Task: estimate the r2SCAN result for CdZn3S4 (P-43m).
Answer: cell volume 167.4 Å³ and number of formula units Z 1

Task: estimate the PET-MAD-S 1.6 (machine-learned potential) result for rock-salt InP (Fm-3m).
Answer: cell volume (8 atoms) 165.6 Å³

Task: estimate the PET-OMAD-S (machine-learned potential) result for B₃Nb₃N₈ (P-6).
Answer: cell volume 153.4 Å³ and number of formula units Z 1

Task: estimate the PBEsol result for IrCuHgGa (I-4m2).
Answer: cell volume 119.7 Å³ and number of formula units Z 2

Task: estimate the PET-OMAD-S (machine-learned potential) result for GaAs (P6₃/mmc).
Answer: cell volume (Z = 2) 75.93 Å³ and volume per atom 18.98 Å³

Task: estimate the PET-OMat-S (machine-learned potential) result for chalcopyrite CuGaS₂ (I-42d).
Answer: cell volume 305.7 Å³ and number of formula units Z 4

Q: What does PET-OMat-S (machine-learned potential) give for HfZrFe₂Cu (Cc)?
A: The cell volume (20 atoms) is 309.8 Å³.

Task: estimate the SevenNet-l3i5 (machine-learned potential) result for Zr3HfO8 (I-42m).
Answer: cell volume 558.2 Å³ and number of formula units Z 4

Q: What does r2SCAN give for ordered Hf₀.₂₅Ti₀.₇₅B₂ (P6/mmm)?
A: The cell volume (12 atoms) is 106.3 Å³ and the volume per atom is 8.860 Å³.

Q: What does LDA give for InGaSTe (P-3m1)?
A: The cell volume is 212.5 Å³ and the number of formula units Z is 2.

Task: estimate the LDA result for Hg2STe (P-4m2).
Answer: cell volume 116.5 Å³, number of formula units Z 1 and volume per atom 29.12 Å³

Q: What does r2SCAN give for KGaS₂ (I4/mcm)?
A: The cell volume (16 atoms) is 371.7 Å³.